Calculated properties

Task: estimate the PET-MAD-S 1.6+D3(BJ) (machine-learned potential) result for AgHV<sub>2</sub>O<sub>6</sub> (R3).
Answer: unit cell volume (hexagonal axes, Z = 3) 316.0 Å³ and volume per atom 10.53 Å³

Task: estimate the r2SCAN result for AgC4N3 (Cmcm).
Answer: unit cell volume (32 atoms) 678.1 Å³ and volume per atom 21.19 Å³

Task: estimate the PBEsol result for NbRb<sub>2</sub>CsSe<sub>3</sub>Te (Cm).
Answer: unit cell volume 608.6 Å³ and number of formula units Z 2

Q: What does PBE give for ordered Ga<sub>0.6</sub>Al<sub>0.4</sub>P (R3m)?
A: The unit cell volume (hexagonal axes, 30 atoms) is 626.6 Å³ and the volume per atom is 20.89 Å³.

Q: What does SevenNet-l3i5 (machine-learned potential) give for Co<sub>4</sub>AuSc (F-43m)?
A: The unit cell volume (Z = 4) is 322.5 Å³.

Task: estimate the rev-vdW-DF2 result for MoSnS4 (C2/m).
Answer: unit cell volume (12 atoms) 248.3 Å³ and volume per atom 20.69 Å³

Q: What does r2SCAN give for NiLa<sub>3</sub> (Pnma)?
A: The unit cell volume (16 atoms) is 488.0 Å³.

Task: estimate the PBEsol result for Fe6IrAl (R-3m).
Answer: unit cell volume (hexagonal axes) 283.6 Å³, number of atoms in the cell 24 and volume per atom 11.82 Å³

Q: What does rev-vdW-DF2 give for MoBr<sub>6</sub> (Im-3m)?
A: The unit cell volume is 567.1 Å³ and the number of atoms in the cell is 14.

Task: estimate the vdW-DF-cx result for AlBN<sub>2</sub> (P-6m2).
Answer: unit cell volume (Z = 1) 47.40 Å³ and volume per atom 11.85 Å³

Q: What does r2SCAN give for Cu<sub>2</sub>PtPd (Fm-3m)?
A: The unit cell volume (16 atoms) is 213.0 Å³.

Task: estimate the r2SCAN result for MgF2 (P-62m).
Answer: unit cell volume (Z = 3) 83.16 Å³

Task: estimate the r2SCAN result for Cs3Rh6Bi2As4 (I4/mmm).
Answer: unit cell volume 774.0 Å³ and number of formula units Z 2

Task: estimate the MACE-MPA-0 (machine-learned potential) result for Fe3In (Pm-3m).
Answer: unit cell volume 55.96 Å³ and number of atoms in the cell 4

Q: What does PBEsol give for SnMgSi<sub>2</sub>O<sub>6</sub> (C2/c)?
A: The unit cell volume (Z = 4) is 467.3 Å³ and the volume per atom is 11.68 Å³.

Task: estimate the r2SCAN result for yttrium oxysulfate (Y<sub>2</sub>O<sub>2</sub>(SO<sub>4</sub>)) (C2/c).
Answer: unit cell volume 423.7 Å³ and number of atoms in the cell 36

Q: What does SevenNet-0 (machine-learned potential) give for KLaHf2O6 (Imm2)?
A: The unit cell volume (20 atoms) is 277.3 Å³ and the volume per atom is 13.86 Å³.

Task: estimate the PBEsol result for ScLa<sub>3</sub> (Imm2).
Answer: unit cell volume 253.1 Å³ and number of atoms in the cell 8

Task: estimate the PBE0 result for stannite Cu2HgGeS4 (I-42m).
Answer: unit cell volume (Z = 2) 321.0 Å³ and volume per atom 20.06 Å³

Q: What does MACE-MPA-0 (machine-learned potential) give for BaSr2CaSb2O (I4mm)?
A: The unit cell volume is 439.3 Å³, the number of formula units Z is 2 and the volume per atom is 31.38 Å³.

Task: estimate the PBEsol result for Hf<sub>4</sub>Ba<sub>5</sub>Te<sub>13</sub> (I4/mmm).
Answer: unit cell volume (Z = 2) 1537 Å³

Q: What does PBE give for scandium tantalate (ScTaO<sub>4</sub>) (P-4m2)?
A: The unit cell volume is 64.17 Å³ and the number of atoms in the cell is 6.

Task: estimate the PBEsol result for magnesium germanium arsenide (MgGeAs<sub>2</sub>) (I-42d).
Answer: unit cell volume (16 atoms) 394.3 Å³

Task: estimate the TM result for Zn<sub>3</sub>Hg<sub>2</sub>CdS<sub>6</sub> (P3m1).
Answer: unit cell volume 268.0 Å³, number of atoms in the cell 12 and volume per atom 22.33 Å³